Calculated properties

formula, space group, case, method, result
FeNi2Pt, I-4m2, -, DFT (r2SCAN), magnetic moment on the iron atom 3.27 Bohr magnetons; magnetic moment on the platinum atom 0.38 Bohr magnetons
Nb5Pd4As4, I4/m, -, DFT (r2SCAN), mean atoms-in-molecules (AIM) basin volume for Nb 15.1 Å3; mean atoms-in-molecules (AIM) basin volume for Pd 16.4 Å3; mean atoms-in-molecules (AIM) basin volume for As 17.3 Å3
ordered In1.75Ga0.25O3, No. 15, -, DFT (r2SCAN), αa (300 K) 6.6 ppm/K; linear thermal expansion coefficient αb at 300 K 6.8 ppm/K; linear thermal expansion coefficient along the c axis at 300 K 7.2 ppm/K
niobium copper germanide NbCuGe, No. 129, -, DFT (r2SCAN), density of states at the Fermi energy 0.18 per eV per atom
BaMoO3, Cm, -, r2SCAN+U, effective mass of electrons 4.80 m0
hexagonal lanthanum bromide (10-10)/tetragonal lanthanum copper oxyselenide (100) stack, -, -, r2SCAN+rVV10 with HSE06 band edges, Ev(film) - Ev(substrate) -2.80 eV; Ec(film) - Ec(substrate) -1.02 eV
Mo2Se4Te2W, No. 156, -, r2SCAN+rVV10, average QTAIM charge of W 1.20 e; average QTAIM charge of Mo 0.85 e; average QTAIM charge of Te -0.30 e; average QTAIM charge of Se -0.58 e
GeInSb2, No. 166, -, DFT (r2SCAN), theoretical density 6.848 g cm⁻³; mean nearest-neighbor separation 2.932 Å; a-axis length 4.147 Å; c-axis lattice parameter 21.05 Å; average Ge-site bond length (6 nearest neighbors) 2.894 Å
gallium bromide GaBr2, No. 8, lattice parameters set to GaI2 values, hybrid DFT (HSE06), calculated electronic band gap 4.42 eV
FH2Li3, No. 71, -, DFT (r2SCAN), average volume per atom 8.1 A^3/atom
Cr6GaAs, Pm-3, "Si substituting for Ga, 1 in 4", DFT (PBEsol), energy of substitution -1.23 eV
Pb3S2Te, No. 164, P3m1 atomic arrangement with 17% mixed pairs, DFT (PBEsol), "E_rel (reference: P-3m1 ordering, 33% unlike pairs) 0.940 meV/atom"
LuFe4Al8, I4/mmm, -, DFT (r2SCAN), log-log slope of magnetic moment versus volume 1.58; inverse volume compressibility 120 GPa
intermetallic VGa2Al8, No. 12, -, DFT (r2SCAN), calculated electronic band gap 0.00 eV
scandium ruthenium phosphide Sc6RuP2, No. 189, -, DFT (r2SCAN), net spin moment 0.31 μB/atom
intermetallic ScRhIrAl, No. 216, -, DFT (r2SCAN), Fermi-level DOS projected onto Sc 3d orbitals (per eV per Sc atom) 0.089; Fermi-level DOS projected onto Rh 4d orbitals (per eV per Rh atom) 0.098; Fermi-level DOS projected onto Ir 5d orbitals (per eV per Ir atom) 0.085; Fermi-level DOS projected onto Al 3p orbitals (per eV per Al atom) 0.056